Calculated properties

Q: What does r²SCAN+U give for lithium manganese dioxide in I4₁/a?
A: The maximal altermagnetic spin-splitting energy is 0.32 eV, the mean altermagnetic spin-splitting energy ⟨ΔE⟩ is 0.062 eV and the energy gain of the most stable altermagnetic configuration over the lowest non-altermagnetic one is 8.6 meV per magnetic atom.

Q: What does r2SCAN give for CoOF in Pmn21?
A: The maximal altermagnetic spin-splitting energy is 0.49 eV, the mean altermagnetic spin-splitting energy ⟨ΔE⟩ is 0.045 eV and the energy gain of the most stable altermagnetic configuration over the lowest non-altermagnetic one is 21.8 meV per magnetic atom.